Computed values

[r2SCAN+rVV10] Hf8ON2 (C2/m, monoclinic): unit cell volume = 364.8 Å³, number of atoms in the cell = 22
[vdW-DF-cx] cubic perovskite strontium titanium trioxide: unit cell volume (Z = 1) = 59.44 Å³, volume per atom = 11.89 Å³
[PBEsol] CaTi2Rh3 (P4/mmm, tetragonal): unit cell volume (6 atoms) = 97.02 Å³
[PBE] CaCo2Ag3 (P6/mmm, hexagonal): unit cell volume = 331.0 Å³, number of formula units Z = 3
[r2SCAN] CrNiRh2 (Pmmm): unit cell volume = 51.20 Å³, number of formula units Z = 1, volume per atom = 12.80 Å³
[HSE06+D3] NaBH4 (P42/nmc): unit cell volume (Z = 2) = 101.4 Å³
[MS2] Li3YAs2 (P-3m1, trigonal): unit cell volume (6 atoms) = 103.1 Å³
[PBEsol] CuPt-type Ga2AsSb: unit cell volume (hexagonal axes) = 307.1 Å³, number of formula units Z = 3
[r2SCAN] Nb7B2 (Pmmn, orthorhombic): unit cell volume = 542.5 Å³, number of formula units Z = 4
[PBEsol+D3(BJ)] mercury(II) selenide (P4_2/mnm, tetragonal): unit cell volume = 243.8 Å³, number of formula units Z = 4
[PBEsol] BaPbW2O8 (I-4): unit cell volume = 374.8 Å³, number of formula units Z = 2
[r2SCAN] Ga3AlN4 (Cm, monoclinic): unit cell volume = 178.1 Å³, number of formula units Z = 2, volume per atom = 11.13 Å³
[r2SCAN] Ca4Au3Sn (Pmm2, orthorhombic): unit cell volume = 210.0 Å³, number of formula units Z = 1
[r2SCAN+rVV10] Au3Sc2InO6 (P63/mcm): unit cell volume = 335.8 Å³, number of atoms in the cell = 24, volume per atom = 13.99 Å³
[r2SCAN] Ta4Nb4Au (I4/mmm, tetragonal): unit cell volume (Z = 2) = 322.0 Å³
[LDA] CaMg2Ag2 (I4/mmm, tetragonal): unit cell volume (10 atoms) = 217.3 Å³, volume per atom = 21.73 Å³
[r2SCAN] yttrium dicarbide (Cmcm, orthorhombic): unit cell volume = 146.3 Å³, number of atoms in the cell = 12
[PBEsol] ZrTa2WC4 (R3m, rhombohedral): unit cell volume (hexagonal axes) = 266.9 Å³, number of formula units Z = 3
[r2SCAN+U] KCe2Br8 (P-1, triclinic): unit cell volume (Z = 1) = 345.5 Å³
[PET-OMat-S (machine-learned potential)] Sc5Fe (C2/m, monoclinic): unit cell volume (12 atoms) = 260.0 Å³, volume per atom = 21.67 Å³
[LDA] GaSn3C3N (Pm, monoclinic): unit cell volume (Z = 1) = 114.3 Å³, volume per atom = 14.29 Å³
[r2SCAN] ScVC2 (P6_3/mmc, hexagonal): unit cell volume (8 atoms) = 84.80 Å³
[r2SCAN] NbRu2IrO8 (Imm2): unit cell volume = 261.0 Å³, number of atoms in the cell = 24, volume per atom = 10.88 Å³
[r2SCAN+U] layered lithium iron dioxide (R-3m, rhombohedral): unit cell volume (hexagonal axes) = 109.8 Å³, number of formula units Z = 3
[r2SCAN] MnBeB (Pnma, orthorhombic): unit cell volume = 95.52 Å³, number of formula units Z = 4
[revTPSS] CrB-type PrNi: unit cell volume (Z = 4) = 171.8 Å³
[PBE] disodium acetylide (I4_1/acd, tetragonal): unit cell volume = 575.8 Å³, number of atoms in the cell = 32, volume per atom = 17.99 Å³
[HSE06] MgZrIrRh (P-42m, tetragonal): unit cell volume (16 atoms) = 257.2 Å³
[LDA] Sc2YN3 (P-3m1, trigonal): unit cell volume (6 atoms) = 71.26 Å³, volume per atom = 11.88 Å³
[HSE06] Rb2GeBr4 (I4/mmm): unit cell volume (Z = 2) = 525.4 Å³
[r2SCAN+rVV10] CdBeS2 (Pca2_1, orthorhombic): unit cell volume = 603.5 Å³, number of formula units Z = 8
[r2SCAN+rVV10+SOC] Pb3ZnSTe2Se (Pm): unit cell volume = 241.8 Å³, number of atoms in the cell = 8, volume per atom = 30.22 Å³